crystal & symmetry & case & theory & remark & result \\
\hline
Cu2HgSiSe4 & Pmn21 & Si vacancy, in the growth that favours it most & r2SCAN with HSE06 band edges & further charges may be stable & formation energy (E$_F$ = E$_g$/2) 2.29 eV \\
Li3SnV4O12 & P1 & - & r2SCAN+U & - & distance to the convex hull 67 meV/atom; theoretical density 4.48 g/cm³; spin-orbit-corrected formation energy per atom -2.338 eV per atom \\
Zr$_3$Co on a GaN (0001) substrate & - & - & r2SCAN with HSE06 band edges & this method failed its lab check & Φ$_{Bn}$ 0.35 eV; Φ$_{Bp}$ 2.80 eV \\
AgAlSe$_2$ (silver aluminium selenide) & R$\bar{3}$m & (10$\bar{1}$0) slab, slab thickness = 6.4 Å & TPSS & doubtful: it includes the strain energy of another functional's geometry & surface energy γ 0.17 J/m² \\